Calculated properties

Within r²SCAN, Al19 H1 Li9 Ni8 (space group Cm, monoclinic) (spin-paired calculation) is found to have a ρ_calc of 3.76 g/cm³, a cohesive energy per atom of 3.70 eV/atom and a DOS(E_F) of 0.152 per eV per atom.

Within r²SCAN, Ge1 Mg2 S4 (space group I-42m, tetragonal) is found to have an incompressibility of 36 GPa.